Computed values

SrAu4Zn2Al [R-3m] by DFT (r2SCAN) → optical reflectivity R at 450 nm 69 %, optical reflectivity R at 550 nm 65 %, optical reflectivity R at 633 nm 70 %, optical reflectivity R at 650 nm 71 %
LaGaBi2 [P6/mmm] by r2SCAN+rVV10 → optical reflectivity R at 450 nm 48 %, optical reflectivity R at 550 nm 52 %, optical reflectivity R at 633 nm 55 %, optical reflectivity R at 650 nm 55 %
orthorhombic Au6MgCa5 [Immm] by DFT (r2SCAN) → optical reflectivity R at 450 nm 52 %, optical reflectivity R at 550 nm 56 %, optical reflectivity R at 633 nm 65 %, optical reflectivity R at 650 nm 67 %
orthorhombic Sn2LaTe4 [Cmcm] by r2SCAN+rVV10 → optical reflectivity R at 450 nm 48 %, optical reflectivity R at 550 nm 49 %, optical reflectivity R at 633 nm 49 %, optical reflectivity R at 650 nm 48 %
hexagonal InHf4C2P [P-6m2] by DFT (r2SCAN) → optical reflectivity R at 450 nm 41 %, optical reflectivity R at 550 nm 47 %, optical reflectivity R at 633 nm 50 %, optical reflectivity R at 650 nm 52 %
hexagonal Zr3Y [P6_3/mmc] by DFT (r2SCAN) → optical reflectivity R at 450 nm 59 %, optical reflectivity R at 550 nm 59 %, optical reflectivity R at 633 nm 61 %, optical reflectivity R at 650 nm 61 %
cubic ZnNiCoSc [F-43m] by DFT (r2SCAN) → optical reflectivity R at 450 nm 51 %, optical reflectivity R at 550 nm 58 %, optical reflectivity R at 633 nm 60 %, optical reflectivity R at 650 nm 60 %
Co3ZnAl4 [P4/mmm] by DFT (r2SCAN) → optical reflectivity R at 450 nm 48 %, optical reflectivity R at 550 nm 54 %, optical reflectivity R at 633 nm 51 %, optical reflectivity R at 650 nm 52 %
Co2AuS4 [Fd-3m] by DFT (r2SCAN) → optical reflectivity R at 450 nm 42 %, optical reflectivity R at 550 nm 47 %, optical reflectivity R at 633 nm 47 %, optical reflectivity R at 650 nm 46 %
ZrTiCo [P21/m] by DFT (r2SCAN) → optical reflectivity R at 450 nm 52 %, optical reflectivity R at 550 nm 53 %, optical reflectivity R at 633 nm 54 %, optical reflectivity R at 650 nm 55 %
La6IrS5 [C2/m] by r2SCAN+rVV10 → optical reflectivity R at 450 nm 29 %, optical reflectivity R at 550 nm 14 %, optical reflectivity R at 633 nm 27 %, optical reflectivity R at 650 nm 32 %
monoclinic Sn6P2Se3S [C2/m] by r2SCAN+rVV10 → optical reflectivity R at 450 nm 68 %, optical reflectivity R at 550 nm 67 %, optical reflectivity R at 633 nm 61 %, optical reflectivity R at 650 nm 60 %
Au6GaBi [P4/mmm] by DFT (r2SCAN) → optical reflectivity R at 450 nm 59 %, optical reflectivity R at 550 nm 69 %, optical reflectivity R at 633 nm 73 %, optical reflectivity R at 650 nm 73 %
tetragonal SnPd4SrP2 [P4/mmm] by DFT (r2SCAN) → optical reflectivity R at 450 nm 40 %, optical reflectivity R at 550 nm 44 %, optical reflectivity R at 633 nm 57 %, optical reflectivity R at 650 nm 57 %
cubic InY3C [Pm-3m] by DFT (r2SCAN) → optical reflectivity R at 450 nm 53 %, optical reflectivity R at 550 nm 44 %, optical reflectivity R at 633 nm 45 %, optical reflectivity R at 650 nm 45 %
CaY2Ag3In3 [Amm2] by DFT (r2SCAN) → optical reflectivity R at 450 nm 50 %, optical reflectivity R at 550 nm 52 %, optical reflectivity R at 633 nm 59 %, optical reflectivity R at 650 nm 60 %
orthorhombic AlIrHf [Pnma] by DFT (r2SCAN) → optical reflectivity R at 450 nm 48 %, optical reflectivity R at 550 nm 48 %, optical reflectivity R at 633 nm 52 %, optical reflectivity R at 650 nm 52 %
orthorhombic Cr4Zr2Si5 [Ibam] by DFT (r2SCAN) → optical reflectivity R at 450 nm 48 %, optical reflectivity R at 550 nm 49 %, optical reflectivity R at 633 nm 52 %, optical reflectivity R at 650 nm 52 %
BaCePt2As2 [P-3m1] by DFT (r2SCAN) → optical reflectivity R at 450 nm 34 %, optical reflectivity R at 550 nm 40 %, optical reflectivity R at 633 nm 42 %, optical reflectivity R at 650 nm 42 %
Ni7As2Te [I4/mmm] by DFT (r2SCAN) → optical reflectivity R at 450 nm 40 %, optical reflectivity R at 550 nm 50 %, optical reflectivity R at 633 nm 54 %, optical reflectivity R at 650 nm 54 %
monoclinic Sc6C2NS3 [C2/m] by DFT (r2SCAN) → optical reflectivity R at 450 nm 33 %, optical reflectivity R at 550 nm 35 %, optical reflectivity R at 633 nm 31 %, optical reflectivity R at 650 nm 30 %
hexagonal Ir3PrB2 [P6/mmm] by DFT (r2SCAN) → optical reflectivity R at 450 nm 46 %, optical reflectivity R at 550 nm 55 %, optical reflectivity R at 633 nm 57 %, optical reflectivity R at 650 nm 56 %
tetragonal Rh2MgSb [I4/mmm] by DFT (r2SCAN) → optical reflectivity R at 450 nm 46 %, optical reflectivity R at 550 nm 45 %, optical reflectivity R at 633 nm 48 %, optical reflectivity R at 650 nm 48 %
cubic Ni2AgS4 [Fd-3m] by DFT (r2SCAN) → optical reflectivity R at 450 nm 41 %, optical reflectivity R at 550 nm 43 %, optical reflectivity R at 633 nm 47 %, optical reflectivity R at 650 nm 48 %